formula	space group	case	theory	result
baddeleyite-type hafnium oxide	-	zirconium incorporated on the hafnium sublattice neighboring an oxygen self-interstitial	HSE06	E_bind (positive = bound) for Zr_{Hf}× + O_{i}•• -> (Zr_{Hf}–O_{i})•• 0.04 eV; E_bind (positive = bound) for Zr_{Hf}× + O_{i}× -> (Zr_{Hf}–O_{i})× 0.06 eV; E_bind (positive = bound) for Zr_{Hf}× + O_{i}′′ -> (Zr_{Hf}–O_{i})′′ 0.07 eV
ScTiCu4Ga2	P4/mmm	-	PBEsol	mean atomic volume 14.3 Å³ per atom